crystal & symmetry & method & result \\
\hline
Sr3GaAs3 & Pnma & r2SCAN+rVV10 & mean Bader basin volume (Sr) 20.6 Å³; mean Bader basin volume (Ga) 15.3 Å³; mean Bader basin volume (As) 40.5 Å³ \\
MgRhAl4 & Pmma & r2SCAN & mean Bader basin volume (Mg) 7.1 Å³; mean Bader basin volume (Rh) 37.9 Å³; mean Bader basin volume (Al) 14.4 Å³ \\
AuS2Br2 & No. 2 & r2SCAN+rVV10 & mean Bader basin volume (Au) 21.5 Å³; mean Bader basin volume (S) 24.4 Å³; mean Bader basin volume (Br) 33.6 Å³ \\
NaAg2Br4 & Imma & r2SCAN+rVV10 & mean Bader basin volume (Na) 9.0 Å³; mean Bader basin volume (Ag) 18.9 Å³; mean Bader basin volume (Br) 32.5 Å³ \\